Computed values

UNa<sub>5</sub>O<sub>6</sub> (No. 12) / r2SCAN / C<sub>V</sub> at 50 K: 40 J/(mol K) / C<sub>V</sub> at 100 K: 119 J/(mol K) / C<sub>V</sub> at 200 K: 217 J/(mol K) / C<sub>V</sub> at 298 K: 256 J/(mol K) / C<sub>V</sub> at 600 K: 287 J/(mol K) / C<sub>V</sub> at 1000 K: 295 J/(mol K)
Cu<sub>2</sub>SrSi (No. 59) / r2SCAN / E_above_hull: 17 meV atom⁻¹ / cohesive energy: 3.87 eV atom⁻¹ / DOS at E<sub>F</sub>: 0.28 per eV per atom / unrenormalized Sommerfeld coefficient γ<sub>0</sub>: 2.64 mJ/(mol K²) / density ρ: 5.18 g/cm^3
Co<sub>5</sub>Zr<sub>4</sub>Y (No. 123) / r2SCAN / E_above_hull: 0.0 meV atom⁻¹ / cohesive energy: 5.33 eV atom⁻¹ / DOS at E<sub>F</sub>: 0.45 per eV per atom / unrenormalized Sommerfeld coefficient γ<sub>0</sub>: 10.6 mJ/(mol K²) / density ρ: 7.28 g/cm^3
La<sub>3</sub>Ge<sub>3</sub>Si<sub>2</sub> (No. 63) / r2SCAN / E_above_hull: 82 meV atom⁻¹ / cohesive energy: 4.83 eV atom⁻¹ / DOS at E<sub>F</sub>: 0.49 per eV per atom / unrenormalized Sommerfeld coefficient γ<sub>0</sub>: 9.20 mJ/(mol K²) / density ρ: 5.92 g/cm^3
Ac4Ni3FeO12 (P-1) / r²SCAN+U / E_above_hull: 0.0 meV atom⁻¹ / DOS at E<sub>F</sub>: 0.12 per eV per atom / unrenormalized Sommerfeld coefficient γ<sub>0</sub>: 5.6 mJ/(mol K²) / density ρ: 9.15 g/cm^3 / heat of formation with spin-orbit effects included: -2.570 eV atom⁻¹
Zn<sub>2</sub>BaGeSi (No. 107) / r2SCAN / E_above_hull: 2 meV atom⁻¹ / cohesive energy: 3.10 eV atom⁻¹ / DOS at E<sub>F</sub>: 0.16 per eV per atom / unrenormalized Sommerfeld coefficient γ<sub>0</sub>: 1.90 mJ/(mol K²) / density ρ: 5.84 g/cm^3
TlNiMnSe3 (P21/m) / r2SCAN / E_above_hull: 65 meV atom⁻¹ / cohesive energy: 3.45 eV atom⁻¹ / DOS at E<sub>F</sub>: 0.44 per eV per atom / unrenormalized Sommerfeld coefficient γ<sub>0</sub>: 6.30 mJ/(mol K²) / density ρ: 6.59 g/cm^3 / heat of formation with spin-orbit effects included: -0.503 eV atom⁻¹
CuFeHf<sub>2</sub> (No. 123) / PBEsol+DMFT / Sommerfeld coefficient γ: 9.520 mJ/(mol K²)
Pd<sub>5</sub>Ca (No. 191) / r2SCAN / E_above_hull: 8 meV atom⁻¹ / cohesive energy: 4.14 eV atom⁻¹ / DOS at E<sub>F</sub>: 0.89 per eV per atom / unrenormalized Sommerfeld coefficient γ<sub>0</sub>: 12.54 mJ/(mol K²) / density ρ: 8.85 g/cm^3
CoTe6O13 (P-1) / r²SCAN+U / C<sub>V</sub> at 50 K: 84 J/(mol K) / C<sub>V</sub> at 100 K: 192 J/(mol K) / C<sub>V</sub> at 200 K: 326 J/(mol K) / C<sub>V</sub> at 298 K: 394 J/(mol K) / C<sub>V</sub> at 600 K: 466 J/(mol K) / C<sub>V</sub> at 1000 K: 486 J/(mol K)
Pd<sub>2</sub>Mo (No. 71) / PBEsol+DMFT / Sommerfeld coefficient γ: 5.388 mJ/(mol K²)
BeCo<sub>2</sub>Ti (No. 123) / r²SCAN+DMFT at 600 K with a fixed double counting / magnetic-ion PDOS normalized to the total DOS at the poorer DMFT gap edge (0 when the gap is absent or determined by a wide band): 0.00 % / electronic heat capacity coefficient by DMFT: 4.4 mJ/(mol K²)
NbOF<sub>2</sub> (No. 123) / PBEsol+DMFT / Sommerfeld coefficient γ: 31.412 mJ/(mol K²)
CrGa<sub>20</sub>Y<sub>11</sub>O<sub>48</sub> (No. 5) / a learned potential, harmonic, at constant volume, without any electrons' part, on a structure that the potential relaxed and DFT didn't / MLIP harmonic C<sub>V</sub>(298 K): 1488 J/(mol K)
MoNbTa<sub>2</sub>B<sub>4</sub> (No. 38) / r2SCAN / E_above_hull: 2 meV atom⁻¹ / cohesive energy: 7.38 eV atom⁻¹ / DOS at E<sub>F</sub>: 0.28 per eV per atom / unrenormalized Sommerfeld coefficient γ<sub>0</sub>: 5.36 mJ/(mol K²) / density ρ: 11.18 g/cm^3 / heat of formation with spin-orbit effects included: -0.788 eV atom⁻¹
TaZrSe<sub>4</sub> (No. 12) / r²SCAN+rVV10 / E_above_hull: 39 meV atom⁻¹ / cohesive energy: 5.40 eV atom⁻¹ / DOS at E<sub>F</sub>: 0.35 per eV per atom / unrenormalized Sommerfeld coefficient γ<sub>0</sub>: 4.98 mJ/(mol K²) / density ρ: 6.87 g/cm^3 / heat of formation with spin-orbit effects included: -1.213 eV atom⁻¹
Ni<sub>7</sub>Co<sub>5</sub> (No. 65) / r2SCAN / E_above_hull: 19 meV atom⁻¹ / cohesive energy: 4.69 eV atom⁻¹ / DOS at E<sub>F</sub>: 0.80 per eV per atom / unrenormalized Sommerfeld coefficient γ<sub>0</sub>: 22.6 mJ/(mol K²) / density ρ: 9.22 g/cm^3
AuNiRuV (No. 47) / PBEsol+DMFT / Sommerfeld coefficient γ: 12.564 mJ/(mol K²)
LaTe<sub>2</sub> (No. 28) / r²SCAN+rVV10 / E_above_hull: 0.0 meV atom⁻¹ / cohesive energy: 4.72 eV atom⁻¹ / DOS at E<sub>F</sub>: 0.09 per eV per atom / unrenormalized Sommerfeld coefficient γ<sub>0</sub>: 0.66 mJ/(mol K²) / density ρ: 6.81 g/cm^3 / heat of formation with spin-orbit effects included: -1.637 eV atom⁻¹; vs measured: LaTe2 (Fe2As structure, P4/nmm): density 6.82 g/cm³
Co<sub>6</sub>La<sub>12</sub>Te (No. 204) / r2SCAN / E_above_hull: 82 meV atom⁻¹ / cohesive energy: 4.26 eV atom⁻¹ / DOS at E<sub>F</sub>: 0.74 per eV per atom / unrenormalized Sommerfeld coefficient γ<sub>0</sub>: 33.4 mJ/(mol K²) / density ρ: 6.61 g/cm^3 / heat of formation with spin-orbit effects included: -0.168 eV atom⁻¹
Ni<sub>4</sub>YCa (No. 216) / r²SCAN, harmonic / upper bound over lower bound of the lowest forbidden phonon frequency range (DFT-r2SCAN, 1 if there is none): 1 / zero-point vibrational energy (ZPVE) from the r2SCAN meta-GGA: 31.1 meV atom⁻¹ / r2SCAN vibrational entropy at 298 K: 194.4 J/(mol K)
MoP, (110) film, about 8 Å thick, with N for the outermost P / PBEsol+DMFT / Sommerfeld coefficient γ: 4.912 mJ/(mol K²)
In<sub>2</sub>Ti<sub>3</sub>Mg<sub>3</sub> (No. 6) / r2SCAN / E_above_hull: 51 meV atom⁻¹ / cohesive energy: 3.10 eV atom⁻¹ / DOS at E<sub>F</sub>: 0.46 per eV per atom / unrenormalized Sommerfeld coefficient γ<sub>0</sub>: 8.72 mJ/(mol K²) / density ρ: 4.69 g/cm^3
NiBa<sub>4</sub>P (No. 10), using the Ba<sub>4</sub>PtP cell parameters / PBEsol+DMFT / Sommerfeld coefficient γ: 8.826 mJ/(mol K²)
CoTi<sub>3</sub>Hf<sub>3</sub>Te<sub>2</sub> (No. 189) / r2SCAN / E_above_hull: 24 meV atom⁻¹ / cohesive energy: 5.18 eV atom⁻¹ / DOS at E<sub>F</sub>: 0.59 per eV per atom / unrenormalized Sommerfeld coefficient γ<sub>0</sub>: 12.60 mJ/(mol K²) / density ρ: 9.78 g/cm^3 / heat of formation with spin-orbit effects included: -0.458 eV atom⁻¹
Sc12ZnAl3 (P4/mmm) / r2SCAN / E_above_hull: 55 meV atom⁻¹ / cohesive energy: 4.01 eV atom⁻¹ / DOS at E<sub>F</sub>: 0.87 per eV per atom / unrenormalized Sommerfeld coefficient γ<sub>0</sub>: 33.0 mJ/(mol K²) / density ρ: 3.28 g/cm^3
BiLaLi (No. 194) / r²SCAN+rVV10 / E_above_hull: 0.0 meV atom⁻¹ / cohesive energy: 3.70 eV atom⁻¹ / DOS at E<sub>F</sub>: 0.65 per eV per atom / unrenormalized Sommerfeld coefficient γ<sub>0</sub>: 4.62 mJ/(mol K²) / density ρ: 7.30 g/cm^3 / heat of formation with spin-orbit effects included: -0.881 eV atom⁻¹
Ga<sub>5</sub>Co<sub>6</sub>Cr (No. 65) / r2SCAN / E_above_hull: 20 meV atom⁻¹ / cohesive energy: 3.97 eV atom⁻¹ / DOS at E<sub>F</sub>: 0.41 per eV per atom / unrenormalized Sommerfeld coefficient γ<sub>0</sub>: 11.5 mJ/(mol K²) / density ρ: 8.96 g/cm^3
Sr6Ca2MnFe7O24 (Cmm2) / r²SCAN+U / E_above_hull: 19 meV atom⁻¹ / DOS at E<sub>F</sub>: 0.11 per eV per atom / unrenormalized Sommerfeld coefficient γ<sub>0</sub>: 10.4 mJ/(mol K²) / density ρ: 5.31 g/cm^3
K3V5O14 (P31m) / r2SCAN / lattice vibrational entropy at 50 K: 62 J/(mol K) / lattice vibrational entropy at 100 K: 169 J/(mol K) / lattice vibrational entropy at 200 K: 359 J/(mol K) / lattice vibrational entropy at 298 K: 508 J/(mol K) / lattice vibrational entropy at 600 K: 832 J/(mol K) / lattice vibrational entropy at 1000 K: 1093 J/(mol K)
Sn<sub>3</sub>NiY<sub>3</sub>Ge<sub>2</sub> (No. 189) / r2SCAN / E_above_hull: 108 meV atom⁻¹ / cohesive energy: 4.47 eV atom⁻¹ / DOS at E<sub>F</sub>: 0.55 per eV per atom / unrenormalized Sommerfeld coefficient γ<sub>0</sub>: 11.70 mJ/(mol K²) / density ρ: 6.88 g/cm^3 / heat of formation with spin-orbit effects included: -0.627 eV atom⁻¹
Os<sub>3</sub>MnHf<sub>2</sub> (No. 166) / PBEsol+DMFT / Sommerfeld coefficient γ: 34.176 mJ/(mol K²)